DFT results

Task: estimate the DFT-r2SCAN result for ZnAgCu [P4/nmm, tetragonal].
Answer: average Cu Bader charge -0.11 e, average Ag Bader charge -0.14 e and average Zn Bader charge 0.24 e

Task: estimate the DFT-r2SCAN result for Mo2Mn6P3 [Pmmn].
Answer: calculated Eg 0.00 eV

Q: What does r2SCAN+rVV10 give for a Fm-3m Ir (111)/P6/mmm HfB2 (0001) stack?
A: The interfacial work of separation is 6.39 J m-2, the shortest interatomic distance across the interface is 2.58 Å and the contact potential difference V_CPD is 0.816 eV.

Q: What does DFT-r2SCAN give for Ir7HfN16 [P1, triclinic]?
A: The cell volume per atom is 9.4 Å³ per atom.

Task: estimate the r2SCAN with HSE06 band edges result for the N(Se) defect in Na2Se3 [Pnma, orthorhombic] (4c (0.38, 0.25, 0.2)) (remark: further charges may be stable).
Answer: zero-phonon transition energy for hole capture by the q = -1 defect 1.02 eV

Q: What does DFT-HSE06 give for MoW4Ta2 [Cm, monoclinic]?
A: The electronic DOS in a window of about ±0.2 eV centered on the Fermi energy is 0.321 states/eV per atom.

Task: estimate the r2SCAN+D3(BJ) result for Pd4Se7S [P3m1].
Answer: formation energy from the elements -0.32 eV/atom

Task: estimate the r2SCAN+rVV10 result for CaSn2O3 [Pnma].
Answer: Ca root mean square displacement (1D RMSD) at 298 K 0.100 Å, Sn root mean square displacement (1D RMSD) at 298 K 0.105 Å and O root mean square displacement (1D RMSD) at 298 K 0.110 Å